Computed values

Compound; Space group; Case; Method; Result; lab value
In4GaP2As3 (100) surface; #5; 14.0 Å film; HSE06 hybrid DFT; calculated smallest direct gap 1.639 eV; -
Cs2PbHfSe4; #10; -; DFT (PBEsol); calculated smallest direct gap 0.651 eV; -
LiNbO3-type MgSiO3; -; at 1.5 GPa; HSE06 hybrid DFT; calculated smallest direct gap 7.701 eV; MgSiO3 (enstatite, Pbca) at ambient pressure: band gap 8.8 eV (300 K, normal-incidence specular reflectance)
Sr2HgO2Br2; #12; -; r2SCAN meta-GGA; calculated smallest direct gap 4.152 eV; -
θ-Al2O3; -; +1.2% uniaxial strain along [100]; HSE06 hybrid DFT; "calculated smallest direct gap 6.833 eV; energy relative to the unstrained cell 0.818 meV/atom; uniaxial stress, positive in tension 2.530 GPa"; unstrained Al2O3 (hR10, R-3c): band gap 8.7 eV (ceramic, >99% purity)
NaIrS2; R-3m; on the lattice of AgIrS2; DFT (PBEsol); calculated smallest direct gap 0.680 eV; -
stannite-type Ag2ZnSnS4; -; +1.5% biaxial strain in the (001) plane, other dimensions held; evGW@r²SCAN; calculated smallest direct gap 1.385 eV; -
Bi12SnO20; #197; -; r2SCAN meta-GGA; calculated smallest direct gap 3.260 eV; -